Q: What does r²SCAN+rVV10 with HSE06 band edges give for O incorporated on the S sublattice (OS) in S2Sn in R-3m, no. 166 (Wyckoff 6c, x = 0, y = 0, z = 0.14, in the chemical potential limit that most favors the defect)?
A: The formation energy with the Fermi level at midgap is 0.70 eV.

Task: estimate the r²SCAN+rVV10 with HSE06 band edges result for Re on W's site in W3Te2Se4 in P-6m2 (site 1a at 0 0 0, in the growth that favours it most).
Answer: formation energy with the Fermi level at midgap 0.45 eV

Task: estimate the r²SCAN with HSE06 band edges result for O incorporated on the S sublattice (OS) in Cu2S in P4_32_12, no. 96 (Δμ at the growth limit of lowest defect ΔHf).
Answer: formation energy with the Fermi level at midgap 1.13 eV

Task: estimate the r²SCAN with HSE06 band edges result for a vacant Si site (VSi) in CNAS (Al3Ca3NbO14Si2) (Δμ at the growth limit of lowest defect ΔHf) (remark: further charges may be stable).
Answer: formation energy with the Fermi level at midgap 5.04 eV

Task: estimate the r²SCAN with HSE06 band edges result for Mn incorporated on the Hf sublattice (MnHf) in Hf3N2O3 in Cm, no. 8 (at (0.05, 0, 0.68) on Wyckoff site 2a, growth optimized to form this defect).
Answer: formation energy with the Fermi level at midgap 2.17 eV

Task: estimate the r²SCAN with HSE06 band edges result for an interstitial H atom (H_i) in Ca2ClO4V in Pbcm, no. 57 (Δμ at the growth limit of lowest defect ΔHf).
Answer: formation energy with the Fermi level at midgap 0.84 eV

Task: estimate the r²SCAN+rVV10 with HSE06 band edges result for a vacant Se site (VSe) in rocksalt SeSr in Fm-3m, no. 225 (Δμ at the growth limit of lowest defect ΔHf) (remark: further charges may be stable).
Answer: formation energy with the Fermi level at midgap -0.53 eV

Q: What does r²SCAN with HSE06 band edges give for a vacant O site (VO) in baryte (BaO4S) (8d site (0.08, 0.03, 0.81), growth conditions most favorable to the defect)?
A: The formation energy with the Fermi level at midgap is 0.66 eV.

Task: estimate the r²SCAN with HSE06 band edges result for Br incorporated on the S sublattice (BrS) in Pt2RbS3 in R-3m, no. 166 (Δμ at the growth limit of lowest defect ΔHf).
Answer: formation energy with the Fermi level at midgap 2.14 eV

Q: What does r²SCAN with HSE06 band edges give for a Li self-interstitial (Li_i) in alpha-AlF6Li3 (Δμ at the growth limit of lowest defect ΔHf) (remark: further charges may be stable)?
A: The formation energy with the Fermi level at midgap is -1.03 eV.

Task: estimate the r²SCAN with HSE06 band edges result for Ta on the Ca site (TaCa) in CaO21P6Ta2 in C2/m, no. 12 (Δμ at the growth limit of lowest defect ΔHf) (remark: further charges may be stable).
Answer: formation energy with the Fermi level at midgap -2.06 eV

Q: What does r²SCAN with HSE06 band edges give for C incorporated on the O sublattice (CO) in alpha-AlLi5O4 (Wyckoff 8c, x = 0.01, y = 0.51, z = 0.75, in the chemical potential limit that most favors the defect) (remark: further charges may be stable)?
A: The formation energy with the Fermi level at midgap is 3.42 eV.

Task: estimate the r²SCAN with HSE06 band edges result for N incorporated on the O sublattice (NO) in O4PdS in C2/c, no. 15 (Wyckoff position 8f (0.17, 0.06, 0.79), at the chemical potential limit most favorable to the defect).
Answer: formation energy with the Fermi level at midgap 3.27 eV

Task: estimate the r²SCAN+rVV10 with HSE06 band edges result for interstitial Zn in ZnTe in F-43m (in the growth that favours it most).
Answer: formation energy with the Fermi level at midgap 2.33 eV

Task: estimate the r²SCAN with HSE06 band edges result for C on the B site (CB) in Al3BC3 in P6_3cm, no. 185 (4b site at fractional coordinates 1/3, 2/3, 0.26, optimal growth conditions for forming this defect).
Answer: formation energy with the Fermi level at midgap 1.07 eV

Q: What does r²SCAN with HSE06 band edges give for S vacancy in Mg5SeS4 in I4/mmm (site 4e at 0 0 0.1, in the growth that favours it most) (remark: further charges may be stable)?
A: The formation energy with the Fermi level at midgap is 0.07 eV.

Q: What does r²SCAN+rVV10 with HSE06 band edges give for Zr incorporated on the Pr sublattice (ZrPr) in P4Pr3Rb3S16 in P-1, no. 2 (Wyckoff position 2i (0.27, 0.98, 0.53), at the chemical potential limit that most favours the defect)?
A: The formation energy with the Fermi level at midgap is 0.47 eV.

Q: What does r²SCAN+rVV10 with HSE06 band edges give for N incorporated on the S sublattice (NS) in Ag3S2SbSe2 in C2, no. 5 (Δμ at the growth limit of lowest defect ΔHf)?
A: The formation energy with the Fermi level at midgap is 3.69 eV.

Q: What does r²SCAN+rVV10 with HSE06 band edges give for Ni incorporated on the W sublattice (NiW) in tungstenite (S2W) in P6_3/mmc, no. 194 (Δμ at the growth limit of lowest defect ΔHf)?
A: The formation energy with the Fermi level at midgap is 2.78 eV.

Q: What does r²SCAN+rVV10 with HSE06 band edges give for a vacant Cd site (VCd) in Cd4MgS5 in R3m, no. 160 (at (0, 0, 0.8) on Wyckoff site 3a, growth optimized to form this defect) (remark: further charges may be stable)?
A: The formation energy with the Fermi level at midgap is 2.10 eV.

Task: estimate the r²SCAN with HSE06 band edges result for Br incorporated on the Se sublattice (BrSe) in AgSe2Y in P2_12_12_1, no. 19 (at (0.23, 0.59, 0.73) on Wyckoff site 4a, growth optimized to form this defect).
Answer: formation energy with the Fermi level at midgap 0.86 eV

Task: estimate the r²SCAN with HSE06 band edges result for a vacant Mg site (VMg) in HgMg2S4Zn in I-42m, no. 121 (Δμ at the growth limit of lowest defect ΔHf) (remark: further charges may be stable).
Answer: formation energy with the Fermi level at midgap 2.08 eV

Task: estimate the r²SCAN+rVV10 with HSE06 band edges result for a vacant Al site (VAl) in AlBaGaTe4 in P4/nbm, no. 125 (Δμ at the growth limit of lowest defect ΔHf) (remark: further charges may be stable).
Answer: formation energy with the Fermi level at midgap 2.04 eV

Task: estimate the r²SCAN with HSE06 band edges result for In on Ca's site in CaInF5 in C2/c (in the growth that favours it most).
Answer: formation energy with the Fermi level at midgap -1.30 eV

Task: estimate the r²SCAN+rVV10 with HSE06 band edges result for Mg incorporated on the Ga sublattice (MgGa) in CuAu-type As2GaIn (Δμ at the growth limit of lowest defect ΔHf).
Answer: formation energy with the Fermi level at midgap 0.33 eV

Task: estimate the r²SCAN with HSE06 band edges result for a vacant O site (VO) in Ba2O6SrTe in R-3, no. 148 (Δμ at the growth limit of lowest defect ΔHf) (remark: further charges may be stable).
Answer: formation energy with the Fermi level at midgap 1.67 eV

Q: What does r²SCAN with HSE06 band edges give for F on O's site in Sr2Sb2O2Se3 in C2/m (in the growth that favours it most) (remark: By its imaginary polar vibration the perfect crystal would distort at 0 K, and these numbers are for the undistorted form)?
A: The formation energy with the Fermi level at midgap is 1.06 eV.

Q: What does r²SCAN with HSE06 band edges give for Sm incorporated on the Ga sublattice (SmGa) in AlAs8Ga7 in F-43m, no. 216 (at (0, 0, 0) on Wyckoff site 4a, growth optimized to form this defect)?
A: The formation energy with the Fermi level at midgap is 2.61 eV.

Task: estimate the r²SCAN+rVV10 with HSE06 band edges result for C incorporated on the O sublattice (CO) in O7STe2 in Pmn2_1, no. 31 (at (0, 0.36, 0.78) on Wyckoff site 2a, growth optimized to form this defect) (remark: The perfect crystal gains by a distortion that a defect or a carrier set off in another calculation, so it is probably unstable at 0 K, and these numbers are for the undistorted form).
Answer: formation energy with the Fermi level at midgap 4.32 eV

Task: estimate the r²SCAN+rVV10 with HSE06 band edges result for Cl incorporated on the Se sublattice (ClSe) in La10Se19 in P4_2/n, no. 86 (at (0.25, 0.25, 0.25) on Wyckoff site 2a, growth optimized to form this defect).
Answer: formation energy with the Fermi level at midgap 0.27 eV

Task: estimate the r²SCAN with HSE06 band edges result for Sn incorporated on the In sublattice (SnIn) in CaIn2O4 in Fd-3m, no. 227 (Δμ at the growth limit of lowest defect ΔHf).
Answer: formation energy with the Fermi level at midgap -1.02 eV

Q: What does r²SCAN+rVV10 with HSE06 band edges give for Mg on Al's site in Cu2InAlTe4 in I-4 (in the growth that favours it most)?
A: The formation energy with the Fermi level at midgap is -0.03 eV.